Simulation summary

tetragonal In1 La2 Pt2 (No. 127) was studied in r2SCAN meta-GGA, where its B_0 equals 88 GPa.
Y6CoBi2 (P-62m) was studied in r2SCAN meta-GGA, where its volume per atom equals 28.1 Å3/atom.